| Compound | Symmetry | Functional | Result |
|---|---|---|---|
| As1 Ga1 O6 Zn2 | C2/c | r2SCAN | NN As–O separation 1.77 Å; NN Ga–O separation 1.92 Å; NN Zn–O separation 1.92 Å |
| Cu1 K1 Pa1 S3 | Cmcm | r2SCAN | NN Cu–S separation 2.31 Å; NN Pa–S separation 2.75 Å; NN K–S separation 3.23 Å |
| Ga2 Nb3 | P4/mbm | r2SCAN | first-neighbor distance r(Ga–Ga) 2.45 Å; NN Nb–Ga separation 2.62 Å |
| B4 Ni1 Ti1 | P6/mmm | r2SCAN | first-neighbor distance r(B–B) 1.75 Å; NN Ni–B separation 2.27 Å; NN Ti–B separation 2.34 Å |
| Po4 U1 Y1 | Imm2 | r2SCAN+rVV10 | NN Y–Po separation 3.12 Å; first-neighbor distance r(Po–Po) 3.16 Å; NN U–Po separation 3.17 Å |
| Ba3 O1 P2 | Pbam | r2SCAN+rVV10 | first-neighbor distance r(P–P) 2.24 Å; NN Ba–O separation 2.53 Å |
| Cs5 Hg19 | I4/m | r2SCAN | first-neighbor distance r(Hg–Hg) 3.05 Å; NN Cs–Hg separation 3.76 Å |
| K1 O3 Pt1 Sr1 | C2/m | r2SCAN | NN Pt–O separation 1.94 Å; NN Sr–O separation 2.45 Å; NN K–O separation 2.70 Å |
| Ge1 K2 Te4 Th1 | P2/m | r2SCAN+rVV10 | NN Ge–Te separation 3.05 Å; NN Th–Te separation 3.10 Å; NN K–Te separation 3.47 Å |
| BaLaMg4 | F-43m | r2SCAN | first-neighbor distance r(Mg–Mg) 3.16 Å; NN La–Mg separation 3.75 Å; NN Ba–Mg separation 3.76 Å |
| Cu6 Ni2 Rh1 | P-6m2 | r2SCAN | first-neighbor distance r(Cu–Cu) 2.38 Å; NN Ni–Cu separation 2.49 Å; first-neighbor distance r(Rh–Rh) 2.53 Å |
| K1 La1 O3 Rh1 | C2/m | r2SCAN | NN Rh–O separation 1.94 Å; NN La–O separation 2.37 Å; NN K–O separation 2.73 Å |